First-principles data

Hf3AlN (Cmcm) by GGA-PBEsol → unit cell volume 326.3 Å³, number of formula units Z 4
tetragonal FeTe by revPBE → unit cell volume (4 atoms) 144.2 Å³
NiIr (R-3m) by GGA-PBEsol → unit cell volume (hexagonal axes) 74.71 Å³, number of formula units Z 3, volume per atom 12.45 Å³
LaLiF4 (P4/mmm) by PBEsol+U+D3(BJ) → unit cell volume (Z = 1) 81.64 Å³
Ba2Ni2Cu (Immm) by r²SCAN → unit cell volume (Z = 2) 235.5 Å³
MgInAlF6 (P312) by r²SCAN → unit cell volume (Z = 1) 135.9 Å³, volume per atom 15.10 Å³
PtAg2Hg2Cu3 (Pmmm) by r²SCAN → unit cell volume 125.8 Å³, number of formula units Z 1
MgSnSe2 (P-3m1) by optB88-vdW → unit cell volume 101.3 Å³, number of formula units Z 1
LaVN3 (P1) by r²SCAN → unit cell volume (10 atoms) 128.8 Å³, volume per atom 12.88 Å³
Sc12InAl3 (P4/mmm) by r²SCAN → unit cell volume (16 atoms) 355.5 Å³, volume per atom 22.22 Å³
beta-Sn by GGA-PBEsol → unit cell volume (4 atoms) 107.3 Å³, volume per atom 26.82 Å³
Hf2ZnC (R-3m) by r2SCAN+D3(BJ) → unit cell volume (hexagonal axes) 189.3 Å³, number of atoms in the cell 12
LaSc2NbS6 (C2/m) by r2SCAN+rVV10 → unit cell volume 833.6 Å³, number of atoms in the cell 40
VPdN2 (I-42d) by r²SCAN → unit cell volume (16 atoms) 190.5 Å³
BiAsO4 (I41/amd) by r2SCAN+D4 → unit cell volume 338.6 Å³, number of formula units Z 4
MoFe3Si2 (P4/mmm) by rev-vdW-DF2 → unit cell volume (Z = 1) 67.09 Å³
B2 ScAg by GGA-PBEsol → unit cell volume (2 atoms) 38.64 Å³, volume per atom 19.32 Å³
Ti5CuSn2 (I4/mcm) by GGA-PBEsol → unit cell volume 543.7 Å³, number of formula units Z 4
LaCu2 (P6/mmm) by AM05 → unit cell volume (3 atoms) 59.70 Å³
AlMo (Cmmm) by GGA-PBEsol → unit cell volume (Z = 2) 59.92 Å³
Sb2S2Te (C2/m) by PBE+D3(BJ) → unit cell volume 261.8 Å³, number of atoms in the cell 10
CaNb2O6 (P-3) by r²SCAN → unit cell volume (Z = 1) 119.7 Å³, volume per atom 13.30 Å³
HfTi2Ir3 (P4/mmm) by r²SCAN → unit cell volume 93.60 Å³, number of atoms in the cell 6, volume per atom 15.60 Å³
Ti3Pd3Ge2Si (P-62m) by r²SCAN → unit cell volume (Z = 1) 137.2 Å³
Hf2SnC MAX phase (P63/mmc) by GGA-PBEsol → unit cell volume 135.6 Å³, number of formula units Z 2, volume per atom 16.95 Å³
IrTe6Cl3 (R-3c) by r2SCAN+rVV10 → unit cell volume (hexagonal axes, 60 atoms) 1687 Å³, volume per atom 28.11 Å³
ZrTiSi2 (P21/m) by GGA-PBEsol → unit cell volume (8 atoms) 127.8 Å³
AuTlTe2 (I-4m2) by PET-MAD-S 1.6 (machine-learned potential) → unit cell volume (8 atoms) 247.4 Å³
NaBaNbO4 (I-4) by GGA-PBE → unit cell volume (14 atoms) 256.1 Å³, volume per atom 18.29 Å³
Cu3Te2 (Cmcm) by BEEF-vdW → unit cell volume (20 atoms) 396.8 Å³, volume per atom 19.84 Å³
LuLi2GaS4 (I-4) by r²SCAN → unit cell volume 356.1 Å³, number of formula units Z 2
MgCdS2 (F-43m) by r2SCAN+rVV10 → unit cell volume 1520 Å³, number of formula units Z 16